a calculation of effective masses (r2SCAN on HSE06's structure, without spin-orbit coupling) predicts that chalcopyrite cadmium silicon diarsenide has an electron mass in the lightest direction of 0.08 mₑ, an electron mass in the heaviest direction of 0.09 mₑ, a density-of-states mass of the electrons of 0.08 mₑ, an electrons' distance to the next band at their edge of 0.38 eV, an electrons' least distance to the next band, among the states near their edge of 0.31 eV and a distance from the electrons' edge to the other spin's of 0.00 eV.